First-principles data

1. Al3PAsSb (space group P3m1), +2.4% biaxial strain in the (11-20) plane, other dimensions held: r2SCAN elastic strain energy 14.45 meV per atom, average in-plane normal stress (+ tensile, − compressive) 3.815 GPa
2. U2N2Te (space group I4/mmm), +1.8% shear strain between [100] and [001]: PET-OMat-S (machine-learned potential) elastic strain energy 0.597 meV per atom, shear stress component 0.524 GPa
3. Fr4Na4Te3Se (space group I4mm), +3% uniaxial strain along [110]: PET-MAD-S 1.6 (machine-learned potential) elastic strain energy 1.942 meV per atom, stress along the uniaxial loading direction (positive for tension) 0.555 GPa
4. Cu2ZnSnSe3Te (space group Cm), +2.4% biaxial strain in the (001) plane: HSE06 elastic strain energy 6.014 meV per atom, average in-plane normal stress (+ tensile, − compressive) 1.588 GPa